Calculations on F on O's site in MoO3 [P63/m] (site 6h at 0.01 0.28 0.25, in equilibrium with the phases into which the crystal would decompose) with r2SCAN with HSE06 band edges (remark: further charges may be stable) yield a formation energy with Fermi level in mid gap of 0.39 eV.

With r2SCAN shifted to the HSE06 gap, we obtain for Sr2Zr7O16 [R-3] a refractive index at long wavelengths of 2.04, an electronic permittivity of 4.15, a refractive index at 589 nm of 2.07, a birefringence at long wavelengths of 0.044, a birefringence at 589 nm of 0.048 and a Abbe number of 41.